First-principles data

GaAlNP [P3m1, trigonal] (1.5 GPa) was studied in r2SCAN, where its volume equals 15.3 A^3/atom. Within MACE-MPA-0 (machine-learned potential), LaIrPdSb2 [P4/nmm, tetragonal] is found to have a volume of 22.7 A^3/atom. HfSeTe [P3m1, trigonal] (6 GPa) was studied in LDA, where its volume equals 22.6 A^3/atom. Within r2SCAN+rVV10, PdNiSi [P4/nmm, tetragonal] is found to have a volume of 12.5 A^3/atom. Cs12Ir3MoF28 [Immm, orthorhombic] was studied in r2SCAN, where its volume equals 20.6 A^3/atom. TiVMo [Imma] was studied in r2SCAN, where its volume equals 15.7 A^3/atom. Within LDA, ordered Sr0.5Ca0.5Br [R-3m, rhombohedral] is found to have a volume of 35.4 A^3/atom. Within PET-OMat-S (machine-learned potential), Sc8Fe3RuPd4 [I4/mmm, tetragonal] ([001] axis strained uniaxially by -0.5%) is found to have a volume of 16.8 A^3/atom. ordered In0.5Ga0.5Sb [P-4m2, tetragonal] was studied in OFR2, where its volume equals 25.2 A^3/atom. PtCo2Cu2Al5 [C2/m, monoclinic] was studied in MACE-MPA-0 (machine-learned potential), where its volume equals 13.8 A^3/atom. NaLuTi2O6 [Pmn21] was studied in r2SCAN, where its volume equals 10.8 A^3/atom. InGa6N7 [R3m, rhombohedral] ([1-100] axis strained uniaxially by -1.5%) was studied in PET-OMAD-S+D3(BJ) (machine-learned potential), where its volume equals 11.7 A^3/atom.